rhombohedral GaInSSe2 (R3m)
functional: r2SCAN+D3(BJ)
cell volume V (hexagonal axes): 366.1 Å³
number of formula units Z: 3
volume per atom: 24.41 Å³